formula, space group, case, theory, remark, result
tetragonal LaMg₂GaSn, I4mm, -, r2SCAN meta-GGA, -, E_f -0.54 eV atom⁻¹
monoclinic CuGe₂P₃, Cc, hole-type charge carriers, r2SCAN with spin–orbit coupling, "The undoped crystal's own electrons and holes change the coefficient by 10 μV/K or more up to 10¹⁸ per cm³ at 300 K, up to 10¹⁹ at 600 K and up to 10²⁰ at 900 K, and the second set's often at heavier doping and lower temperature too. Those values, of which some even have their sign reversed, hang on the gap, and on giving electrons and holes the same relaxation time. r2SCAN usually makes a gap too narrow. HSE06 gives these bands a gap of 0.64 eV", (S²σ/τ)_max at T = 300 K subject to abs(S) ≥ 100 μV/K 8.4 ×10¹⁰ W/(m K² s)
BaSr2O3, Immm, -, r2SCAN meta-GGA, -, root-mean-square displacement of Ba along one axis at 298 K 0.087 Å; root-mean-square displacement of Sr along one axis at 298 K 0.084 Å; root-mean-square displacement of O along one axis at 298 K 0.099 Å
hexagonal Sc₃NiPd₂Al₃, P-62m, -, r2SCAN meta-GGA, -, wavelength of the dip in R(λ) 540 nm; reflectivity at the dip 51 %
Zr2AgH3, P-3m1, -, r2SCAN meta-GGA, -, ρ 6.73 g/cc; decomposition energy (negative if stable) 86 meV/atom; atomization energy per atom 3.95 eV atom⁻¹; electronic density of states at the Fermi level N(EF) 0.40 per eV per atom
tetragonal BeAl₂SiN₄, I-42m, "Hᵢ defect, in the growth that favours it most", r2SCAN with HSE06 band edges, -, "E_f(q = +1, EF = E_VBM) -1.03 eV; E_f(q = -1, EF = E_VBM) 6.38 eV"
monoclinic Bi₄SnS₇, P2₁/m, -, r2SCAN+rVV10, -, ΔE_hull 26 meV/atom; atomization energy per atom 3.37 eV atom⁻¹; ρ 6.42 g/cc; formation energy E_f calculated with spin–orbit coupling (SOC) -0.339 eV atom⁻¹
(1 1 1)-oriented Heusler ScPd₂Ga surface, -, "top layer Pd, then Ga", r2SCAN meta-GGA, -, WF 4.31 eV